Calculated properties

Crystal & Space group & Theory & Result \\
\hline
Hf$_5$Al$_2$N$_8$ & P$\bar{3}$m1, No. 164 & r²SCAN & cell volume (15 atoms) 170.4 Å³ \\
Pt2Si & P-62m & GGA-PBEsol & cell volume 129.3 Å³; number of formula units Z 3; volume per atom 14.37 Å³ \\
PuCaK$_2$O$_6$ & Fm$\bar{3}$m, No. 225 & r²SCAN & cell volume (40 atoms) 620.8 Å³; volume per atom 15.52 Å³ \\
LaGe & Cmcm & GGA-PBE & cell volume (8 atoms) 240.3 Å³; volume per atom 30.04 Å³ \\
Y$_4$AsTe$_3$ & I4/mmm, No. 139 & GGA-PBEsol & cell volume (Z = 2) 433.7 Å³; volume per atom 27.11 Å³ \\
RuGe$_{20}$Te$_2$ & P$\bar{3}$m1, No. 164 & r2SCAN+rVV10 & cell volume (Z = 1) 529.9 Å³ \\
Hg$_2$YNa & Fm$\bar{3}$m, No. 225 & r²SCAN & cell volume 382.6 Å³; number of formula units Z 4 \\
Li3MgB4 & P-6m2 & r²SCAN & cell volume (Z = 1) 87.28 Å³; volume per atom 10.91 Å³ \\
Ba2SrWO6 & C2/m & HSE & cell volume (20 atoms) 315.4 Å³; volume per atom 15.77 Å³ \\
CrNiBO$_4$ & Pnma, No. 62 & r²SCAN & cell volume 250.3 Å³; number of formula units Z 4 \\
MnCoB & Fmmm & GGA-PBEsol & cell volume 204.9 Å³; number of atoms in the cell 24 \\
Rb$_3$PBr$_6$ & Fm$\bar{3}$m, No. 225 & vdW-DF-cx & cell volume (Z = 4) 1454 Å³ \\
Ti$_2$ZrHfO$_8$ & C222, No. 21 & LDA & cell volume 298.0 Å³; number of formula units Z 2; volume per atom 12.42 Å³ \\
Nb$_2$TaTiGe$_2$ & P4mm, No. 99 & GGA-PBEsol & cell volume 99.95 Å³; number of atoms in the cell 6 \\
WLi$_3$O$_3$F$_3$ & Cm, No. 8 & r²SCAN & cell volume 434.4 Å³; number of atoms in the cell 40 \\
Pt$_4$Rh$_3$Ru & P4/mmm, No. 123 & AM05 & cell volume (8 atoms) 115.1 Å³; volume per atom 14.38 Å³ \\